Computed values

When monoclinic FeTlSe$_{2}$ (C2/m) is calculated with r²SCAN+rVV10, the magnetization M is 0.0 μB/atom. When trigonal InZn$_{2}$Sb$_{2}$ (P$\bar{3}$m1) is calculated with r²SCAN+rVV10 (remark: elastically unstable), the density ρ is 6.63 g/cm³. When zirconium on the praseodymium site in tetragonal Sc$_{2}$Pr$_{2}$BaO$_{7}$ (P4$_{2}$/mnm) is calculated with r²SCAN with HSE06 band edges, the emission linewidth at 300 K for hole capture by the 0 charge state is 0.68 eV. We ran the RPA on formation and cohesion (on r²SCAN's orbitals) on orthorhombic Pd$_{3}$Sr$_{4}$P (Pmm2) and found that its RPA cohesive energy is 3.27 eV atom⁻¹ and its formation energy from exact exchange plus RPA correlation (EXX+RPA) is -0.75 eV atom⁻¹. We ran r2SCAN on the (001) surface of SrEr2O4 (Pnma) (ending in O over O and Sr) and found that its γ$_{surf}$ is 1.1 J/m2. When In vacancy in InSiTe (R-3m) is calculated with r²SCAN+rVV10 with HSE06 band edges, the FWHM at 300 K of the luminescence from electron capture by a centre of charge 0 is 0.20 eV. We ran r²SCAN+rVV10 on the (130) surface of orthorhombic AgLa$_{2}$CsS$_{4}$ (Cmcm) and found that its γ$_{surf}$ is 0.5 J/m2. When monoclinic VGaSe$_{3}$ (P2$_{1}$/m) is calculated with r²SCAN+rVV10 shifted to the HSE06 gap, the computed E$_{onset}$ − E$_{g}$ is 0.05 eV, the direct absorption onset at α = 10 μm⁻¹ is 1.74 eV, the α at 589 nm (direct transitions only) is 29 per μm and the theoretical maximum power conversion efficiency of a 0.5 μm thick solar cell from direct absorption is 31.3 %.